DFT results

Within DFT (r2SCAN), U2Pu3Nb2O12 (C2/m, No. 12) is found to have a density of 9.54 g/cm³ and a cohesive energy of 6.86 eV/atom.